Calculated properties

Ba2PdPtCu6 [R-3m]; r2SCAN; energy above the ground-state hull: 96 meV/atom; cohesive energy: 3.92 eV atom⁻¹; density of states at the Fermi level: 0.09 per eV per atom; bare electronic specific heat coefficient γ: 2.0 mJ/(mol K²); ρ_calc: 7.91 g/cm3; spin-orbit-corrected formation energy per atom: -0.196 eV atom⁻¹
Fe8S4TeSe3 [I4mm]; PBEsol+DMFT (remark: doubtful: the result may have an error that comes from the set-up or the analysis); electronic specific-heat coefficient γ: 28.58 mJ/(mol K²)
Rb2U2VS6 [C2/m]; r2SCAN+rVV10; energy above the ground-state hull: 34 meV/atom; cohesive energy: 5.02 eV atom⁻¹; density of states at the Fermi level: 0.17 per eV per atom; bare electronic specific heat coefficient γ: 4.5 mJ/(mol K²); ρ_calc: 4.86 g/cm3; spin-orbit-corrected formation energy per atom: -1.655 eV atom⁻¹
GaZn2Ta [P4/mmm]; r2SCAN; energy above the ground-state hull: 0.0 meV/atom; cohesive energy: 3.62 eV atom⁻¹; density of states at the Fermi level: 0.18 per eV per atom; bare electronic specific heat coefficient γ: 1.72 mJ/(mol K²); ρ_calc: 10.67 g/cm3; spin-orbit-corrected formation energy per atom: -0.185 eV atom⁻¹
ZnZrCa [I4/mmm]; r2SCAN; energy above the ground-state hull: 107 meV/atom; cohesive energy: 3.19 eV atom⁻¹; density of states at the Fermi level: 0.75 per eV per atom; bare electronic specific heat coefficient γ: 5.28 mJ/(mol K²); ρ_calc: 4.36 g/cm3
YOS [Cmce]; r2SCAN; S_vib(50 K): 4.2 J/(mol K); S_vib(100 K): 17.7 J/(mol K); S_vib(200 K): 46.8 J/(mol K); S_vib(298 K): 70.2 J/(mol K); S_vib(600 K): 117.9 J/(mol K); S_vib(1000 K): 155.1 J/(mol K)
NiBiSbO6 [P42nm]; r2SCAN+U; S_vib(50 K): 9.0 J/(mol K); S_vib(100 K): 39.6 J/(mol K); S_vib(200 K): 108.0 J/(mol K); S_vib(298 K): 169.2 J/(mol K); S_vib(600 K): 303.3 J/(mol K); S_vib(1000 K): 412.2 J/(mol K)
Sn5Pt2 [R-3m]; r2SCAN; energy above the ground-state hull: 67 meV/atom; cohesive energy: 4.26 eV atom⁻¹; density of states at the Fermi level: 0.36 per eV per atom; bare electronic specific heat coefficient γ: 5.88 mJ/(mol K²); ρ_calc: 9.82 g/cm3; spin-orbit-corrected formation energy per atom: -0.286 eV atom⁻¹